Simulation summary

formula  space group  functional  remark  result
NiTeSe  Pmn21  DFT (r2SCAN)  -  magnetic moment 0.00 μB per formula unit
tetragonal CsBrF  I4/mmm  DFT (r2SCAN)  -  total magnetic moment 0.00 μB per formula unit
hexagonal BaCuSb  P63/mmc  r2SCANh  -  total magnetic moment 0.00 μB per formula unit
triclinic Ag16Al8B8TeS31  P1  B3LYP  -  magnetic moment 0.00 μB/formula unit
cubic Au3Zn4  I-43d  DFT (PBE)  -  magnetic moment per formula unit 0.00 μB
Nb10ZnAl4  P2/m  DFT (r2SCAN)  -  net magnetic moment 0.00 μB/formula unit
orthorhombic Cr7C3  Pnma  rev-vdW-DF2  -  magnetic moment 0.00 μB/formula unit
cubic MnZnGa4O8  F-43m  r2SCAN0  another spin order may be lower  total magnetic moment per formula unit 5.00 μB